Compound	Symmetry	Theory	Crystal density [g/cm^3]	Cohesive energy per atom [eV per atom]	DOS(E_F) [per eV per atom]
hexagonal NiLiAs	P63/mmc	r²SCAN	6.04	3.50	0.42